Nb2Ni3Co (R-3m, #166) / DFT-r2SCAN / unit cell volume (hexagonal axes): 227.3 Å³ / number of formula units Z: 3 / volume per atom: 12.63 Å³
RuIrSi4 (R-3m, #166) / revPBE (remark: doubtful: it relaxed to a cell whose proportions differ from the given one's by over 8%) / unit cell volume (hexagonal axes, Z = 3): 280.8 Å³ / volume per atom: 15.60 Å³
SrAg3 (Pmmn) / DFT-PBEsol / conventional cell volume: 186.7 Å³ / number of formula units Z: 2
6H-CaAlSi (P63/mmc) / DFT-r2SCAN / cell volume V: 401.0 Å³ / number of formula units Z: 6 / volume per atom: 22.28 Å³